{"formula": "Ga2AsSb", "sg": "P3m1", "case": "at 8 GPa", "xc": "DFT (PBEsol)", "calculated band-gap energy [eV]": 0.00, "experiment": "GaAs0.5Sb0.5 (alloy, F-43m) at ambient pressure: band gap 0.81 eV"}